Crystal & Symmetry & Method & Result \\
\hline
CaFeO2 & P-421m & r2SCAN+U & energy above hull (E$_{hull}$) 35 meV per atom; mass per unit volume 4.15 g/cm^3 \\
Ni$_{3}$Sn$_{4}$ & No. 12 & r2SCAN & spectral width of the hyperbolic regime 0.00 eV; average interband ε₂ between 800 and 2500 nm 37 \\